| Crystal | Space group | Functional | Result |
|---|---|---|---|
| Nb8Fe | Fmmm, orthorhombic | r2SCAN meta-GGA | volume of the conventional unit cell (36 atoms) 622.1 Å³; volume per atom 17.28 Å³ |
| Hf4PtPd | P4/mmm | DFT (PBEsol) | volume of the conventional unit cell (6 atoms) 113.0 Å³ |
| HfNbC2 | P4/mmm, tetragonal | r2SCAN meta-GGA | volume of the conventional unit cell 47.55 Å³; number of atoms in the cell 4 |
| Zn2MnBr8 | C2/m, monoclinic | r²SCAN+U+rVV10 | volume of the conventional unit cell 627.0 Å³; number of formula units Z 2 |